r2SCAN+rVV10 gives orthorhombic SnAsP (space group No. 55) a shear modulus of 17 GPa and a Young's modulus of 43 GPa. r²SCAN gives cubic Sr11In3Al4 (space group No. 225) a shear modulus of 16.1 GPa, a Young's modulus of 39.9 GPa, a Poisson ratio of 0.24, a density of 3.48 g/cm³, a hydrostatic bulk modulus of 26.0 GPa and a universal anisotropy index of 0.17. r²SCAN predicts that tetragonal Fe4Co3Ga (space group No. 127) has a shear modulus of 93 GPa and a Young's modulus of 237 GPa. r²SCAN gives rhombohedral Ba2Pd6GaP (space group No. 166) a shear modulus of 25.2 GPa, a Young's modulus of 69.3 GPa, a Poisson ratio of 0.37, a density of 7.97 g/cm³, a hydrostatic bulk modulus of 92.1 GPa and a universal anisotropy index of 0.67. r2SCAN+rVV10 gives K2AuGa (space group R3m) a shear modulus of 3 GPa and a Young's modulus of 8 GPa. r²SCAN gives rhombohedral Na3VO3S (space group No. 161) a shear modulus of 18.2 GPa, a Young's modulus of 47.4 GPa, a Poisson ratio of 0.30, a density of 2.61 g/cm³, a hydrostatic bulk modulus of 39.6 GPa and a universal anisotropy index of 0.63. r2SCAN+U gives monoclinic CuMn4O8 (space group No. 12) a shear modulus of 49.2 GPa, a Young's modulus of 121 GPa, a Poisson ratio of 0.23, a density of 4.51 g/cm³, a hydrostatic bulk modulus of 60.6 GPa and a universal anisotropy index of 5.3. r²SCAN gives monoclinic Mg2Ag2Ga (space group No. 12) a shear modulus of 31.7 GPa, a Young's modulus of 82.6 GPa, a Poisson ratio of 0.30, a density of 6.12 g/cm³, a hydrostatic bulk modulus of 69.6 GPa and a universal anisotropy index of 1.0.